Within r2SCAN, Sc3O2Se2 [R-3m, No. 166] is found to have a net magnetic moment of 0.00 μB per formula unit.

Within r2SCAN, TlBiOF2 [P4/nmm, No. 129] is found to have a net magnetic moment of 0.00 μB per formula unit.

titanyl chloride [Imm2, No. 44] was studied in r²SCAN+rVV10, where its net magnetic moment equals 0.00 μB per formula unit.

Mo6Fe5BeB6 [P2_1/m, No. 11] was studied in r2SCAN, where its net magnetic moment equals 2.73 μB per formula unit.

Within r2SCAN, VSnSSe3 [Pm] (remark: another spin order may be lower) is found to have a net magnetic moment of 1.05 μB per formula unit.

Within r2SCAN, BaTeO2(SO4) [P1, No. 1] is found to have a net magnetic moment of 0.00 μB per formula unit.

Within optB86b-vdW, germanium selenide [P2_1/m, No. 11] is found to have a net magnetic moment of 0.00 μB per formula unit.

Na4(AsO4)(OH) [Pnma] was studied in r²SCAN+rVV10, where its net magnetic moment equals 0.00 μB per formula unit.

Cu2UF6 [P321] was studied in r2SCAN (remark: another spin order may be lower), where its net magnetic moment equals 2.00 μB per formula unit.

CoCu5Ni2 [I4/mmm, No. 139] was studied in WC (remark: another spin order may be lower), where its net magnetic moment equals 1.67 μB per formula unit.

Within r2SCAN, Sc3VH11 [P4/mmm] is found to have a net magnetic moment of 0.00 μB per formula unit.

bismuth arsenate [C2/c, No. 15] was studied in r²SCAN+rVV10, where its net magnetic moment equals 0.00 μB per formula unit.